Computed values

* tetragonal CuAgIn₂S₄ [I4̄, #82]: LDA formation energy -0.54 eV/atom